Simulation summary

Q: What does r2SCAN + SOC give for hole carriers in tetragonal Cu2S (remark: The undoped crystal's own electrons and holes change the coefficient by 10 μV/K or more up to 10¹⁹ per cm³ at 900 K, and the second set's often at heavier doping and lower temperature too. Those values, of which some even have their sign reversed, hang on the gap, and on giving electrons and holes the same relaxation time. r2SCAN usually makes a gap too narrow)?
A: The Seebeck coefficient S at T = 900 K and doping concentration 1e+18 cm⁻³ is -114 μV/K, the Seebeck coefficient S at T = 900 K and doping concentration 1e+19 cm⁻³ is 586 μV/K, the Seebeck coefficient S at T = 900 K and doping concentration 1e+20 cm⁻³ is 432 μV/K and the Seebeck coefficient S at T = 900 K and doping concentration 1e+21 cm⁻³ is 236 μV/K.

Q: What does r2SCAN+rVV10 shifted to the HSE06 gap give for MnBi2S4 [Fd-3m, #227]?
A: The long-wavelength refractive index is 3.05, the ε_inf is 9.30, the refractive index at a wavelength of 589 nm is 3.46, the photon energy at which the direct absorption coefficient reaches 1 μm⁻¹ is 2.65 eV, the theoretical absorption threshold measured from the band-gap energy is 0.43 eV and the photon energy at which the direct absorption coefficient reaches 10 μm⁻¹ is 2.83 eV.

Task: estimate the r²SCAN result for Mo2W3Nb(100) [Imma, #74].
Answer: work function Φ 4.61 eV

Task: estimate the HSE12 result for TiAg2Al [P4/mmm].
Answer: bulk elastic modulus 103 GPa

Task: estimate the HSE06 + SOC result for electron carriers in NbBiO4 [I4_1/a, #88].
Answer: Seebeck coefficient S at T = 900 K and doping concentration 1e+18 cm⁻³ -843 μV/K, Seebeck coefficient S at T = 900 K and doping concentration 1e+19 cm⁻³ -644 μV/K, Seebeck coefficient S at T = 900 K and doping concentration 1e+20 cm⁻³ -446 μV/K and Seebeck coefficient S at T = 900 K and doping concentration 1e+21 cm⁻³ -247 μV/K

Task: estimate the r2SCAN+rVV10, from the optical spectrum result for In2KSb2 [P6_3/mmc, #194].
Answer: intraband plasma frequency 2.17 eV

Task: estimate the r2SCAN+rVV10 with HSE06 band edges result for oxygen incorporated on the arsenic sublattice (O_As) in CuPt-ordered InAs0.5P0.5 (under the most favorable growth conditions for the defect).
Answer: energy of defect formation with the Fermi level at the gap centre 1.48 eV

Task: estimate the r²SCAN result for Ga2Rh4NiY [P4/mmm, #123].
Answer: elastic constant C11 284 GPa, elastic constant C12 115 GPa, elastic constant C13 141 GPa, elastic constant C33 253 GPa, elastic constant C44 66.9 GPa and elastic constant C66 76.6 GPa